compound & space group & theory & result \\
\hline
Mg4Hf4CuAg3Zn4 & P-43m, cubic & r²SCAN & unit-cell volume (16 atoms) 278.8 Å³; volume per atom 17.43 Å³ \\
Ga2AlPSb2 & I-4m2, tetragonal & PBE+D4 & cell volume (12 atoms) 310.6 Å³ \\
Cs5AuO2Se & P4/mmm & optB88-vdW & volume of the unit cell 342.6 Å³; number of atoms in the cell 9 \\
CsLuW2O8 & P-3m1 & HSE06 & cell volume V 261.4 Å³; number of atoms in the cell 12 \\
Al2PSe & P-3m1, trigonal & r2SCAN+rVV10 & cell volume V 183.1 Å³; number of formula units Z 2 \\
B20 RuGe & - & rev-vdW-DF2 & volume of the unit cell 118.8 Å³; number of atoms in the cell 8; volume per atom 14.85 Å³ \\
Ti4V2C3 & P31m, trigonal & optB88-vdW & conventional cell volume 110.3 Å³; number of atoms in the cell 9 \\
VO2 & Imma, orthorhombic & r²SCAN & cell volume V 131.3 Å³; number of atoms in the cell 12 \\
rock-salt PbSe & - & GGA-PBEsol & cell volume (Z = 4) 226.6 Å³; volume per atom 28.32 Å³ \\
CdZn3Te2S2 & Amm2, orthorhombic & PET-MAD-S 1.6 (machine-learned potential) & conventional cell volume (16 atoms) 404.8 Å³ \\
Ba2La3P3H4 & I4/mmm, tetragonal & r²SCAN & conventional cell volume (24 atoms) 572.6 Å³ \\
CoSb2 & Pa-3 & GGA-PBE & unit cell volume (12 atoms) 246.2 Å³ \\